PbCd2Ni6Te3O18 (space group P6_3/m) / r²SCAN+U / hole mass (in the ab plane) 36 m_e / hole mass (along c) 4.6 m_e
Sr3Fe2O5Cl2 (space group I4/mmm) / r²SCAN+U / hole mass (in the ab plane) 0.70 m_e
SrCeSiO5 (space group C2/c) / r²SCAN / hole mass (at 7° from c) 1.1 m_e / hole mass (along b) 8.4 m_e / hole mass (at 7° from the normal to the bc plane) 13 m_e
Ga4B6O15 (space group R3) / r²SCAN / hole mass (in the ab plane) 6.0 m_e / hole mass (along c) 2.1 m_e